Calculated properties

crystal; symmetry; case; theory; remark; result
Sr2Bi2O7; Imma; Bi_Sr defect, 4a (0, 0, 0); HSE06; further charges may be stable; "(2+/+) thermodynamic transition level above the valence band edge 0.68 eV; (2+/+) thermodynamic transition level below the conduction band edge 0.99 eV; (+/0) thermodynamic transition level above the valence band edge 1.66 eV; (+/0) thermodynamic transition level below the conduction band edge 0.01 eV"
tricarbon disulfide; Cmce; strained +1.5% in shear between [100] and [010]; rev-vdW-DF2; -; "E_strained − E_unstrained 0.041 meV per atom; σ_shear 0.045 GPa"
(01-13) Mg3H4O surface; P3m1; -; r²SCAN; -; surface energy σ 0.56 J/m²
Fe6CoIr; P4/mmm; -; r²SCAN; -; electric field gradient (EFG) Vzz at cobalt nuclei 0.02 ×10²¹ V/m²